Computed values

| crystal | symmetry | method | shear modulus of elasticity [GPa] | Young's modulus (Y) [GPa] |
|---|---|---|---|---|
| Y5Ag2Bi | I4/mcm | r²SCAN+rVV10 | 23 | 62 |
| Zn4BeS5 | I-4, No. 82 | r2SCAN meta-GGA | 41 | 105 |